Computed values

Task: estimate the r2SCAN+U shifted to the HSE06 gap result for BaFeH2P3O11 [P1, No. 1].
Answer: refractive index at 589 nm for light polarized at 47° to a 1.70, principal index of refraction at λ = 589 nm with vibration direction 7° from c 1.72 and refractive index at 589 nm in a direction 38° from the b axis 1.73

Task: estimate the r2SCAN+rVV10 result for the Fe3Al (110)/GdScO3 (001) interface (remark: this method failed a lab check: work of separation).
Answer: work per unit area to separate the interface into two free surfaces 1.69 J/m2

Task: estimate the r2SCAN result for CaCo2CP [Cmcm, No. 63].
Answer: elastic constant C11 256 GPa, elastic constant C12 84.2 GPa, elastic constant C13 95.4 GPa, elastic constant C22 356 GPa, elastic constant C23 65.9 GPa and elastic constant C33 319 GPa

Q: What does r2SCAN+rVV10 give for ordered Hg0.5Cd0.5Te [I-42d, No. 122]?
A: The ⟨V_Bader⟩(Hg) is 29.9 Å³, the ⟨V_Bader⟩(Cd) is 24.7 Å³ and the ⟨V_Bader⟩(Te) is 42.0 Å³.

Q: What does r2SCAN give for LaRuRhB2 [F222]?
A: The ⟨ε2^inter⟩ (800–2500 nm) is 19.

Task: estimate the r2SCAN result for Lu2Cu2In [P4/mbm, No. 127].
Answer: real part of the dielectric function at 633 nm -3.6 and imaginary part of the relative permittivity at 633 nm 16

Q: What does PBEsol give for Sc3AuGa2 [P4/mmm, No. 123]?
A: The formation energy per atom is -0.7 eV/atom.

Task: estimate the r2SCAN+U result for NaCaMn3Si5O14(OH) [P-1, No. 2].
Answer: ⟨V_Bader⟩(Na) 7.8 Å³, ⟨V_Bader⟩(Ca) 11.7 Å³, ⟨V_Bader⟩(Mn) 10.2 Å³, ⟨V_Bader⟩(H) 1.1 Å³, ⟨V_Bader⟩(Si) 2.8 Å³ and ⟨V_Bader⟩(O) 15.1 Å³